When Mo₃RbTe₃ (space group P6₃/m, hexagonal) is calculated with r²SCAN+rVV10, the volume of the conventional unit cell is 386.4 Å³ and the number of atoms in the cell is 14.

When TiSiO4 (space group Cmmm) is calculated with MACE-MPA-0 (machine-learned potential), the unit cell volume is 111.1 Å³ and the number of atoms in the cell is 12.

We ran DFT-r2SCAN on YSiGeNbO₈ (space group I4̄m2, tetragonal) and found that its unit-cell volume (Z = 2) is 275.2 Å³.

We ran r²SCAN+rVV10 on Rb2Nb3Cl9 (space group C2/m) and found that its conventional cell volume (Z = 4) is 1462 Å³ and its volume per atom is 26.11 Å³.

When NbCaLi₃O₅ (space group P1, triclinic) is calculated with DFT-HSE06, the cell volume is 110.9 Å³ and the number of formula units Z is 1.

We ran DFT-r2SCAN on CsSbO₂ (space group C2/c, monoclinic) and found that its cell volume is 385.1 Å³ and its number of formula units Z is 4.

When NbTaNa₂O₆ (space group R3̄, rhombohedral) is calculated with MACE-MPA-0+D3(BJ) (machine-learned potential), the cell volume V (hexagonal axes) is 361.4 Å³ and the number of atoms in the cell is 30.

We ran SCAN+rVV10 on Mo₂SSe₃ (space group Pmn2₁, orthorhombic) and found that its cell volume V is 239.2 Å³ and its number of atoms in the cell is 12.

When Ge₇Si₅ (space group P31m, trigonal) is calculated with r²SCAN+rVV10, the unit cell volume is 256.4 Å³, the number of formula units Z is 1 and the volume per atom is 21.37 Å³.

When Sn₂In₇ (space group P3̄1m, trigonal) is calculated with DFT-r2SCAN, the unit cell volume (9 atoms) is 239.8 Å³.

When Ba₂SbF (space group P4/mmm, tetragonal) is calculated with DFT-PBEsol, the cell volume V is 134.5 Å³, the number of formula units Z is 1 and the volume per atom is 33.63 Å³.

We ran DFT-HSE06 on SrTiB₂O₆ (space group R3̄, rhombohedral) and found that its unit cell volume (hexagonal axes, Z = 3) is 338.1 Å³.

When TaNaI₆ (space group C2/m, monoclinic) is calculated with HSE06+D3, the cell volume V is 657.3 Å³ and the number of formula units Z is 2.

When In₂NP (space group P3m1, trigonal) is calculated with PBE+D3 (remark: doubtful), the unit cell volume (8 atoms) is 167.0 Å³ and the volume per atom is 20.88 Å³.

We ran PBE+U on K2Co6O7 (space group Pnnm) and found that its unit cell volume (Z = 2) is 404.1 Å³.

When Pb₂AgLiTe₂F₂ (space group P4̄m2, tetragonal) is calculated with PET-MAD-S 1.6 (machine-learned potential), the unit cell volume (8 atoms) is 179.8 Å³ and the volume per atom is 22.48 Å³.